Simulation summary

We ran HSE06 configuration-coordinate curves (equal parabolas), with PBE+U band edges corrected to HSE06 on the Li-O defect in Al3Ga33N36 and found that its classical barrier for hole capture is 0.140 eV.